Simulation summary

Crystal & Symmetry & Functional & Result \\
\hline
CoSi$_2$ & #140 & DFT (r2SCAN) & unit cell volume 141.9 Å³; number of formula units Z 4 \\
Sc3CuAl & Cmcm & DFT (r2SCAN) & unit cell volume 396.4 Å³; number of atoms in the cell 20 \\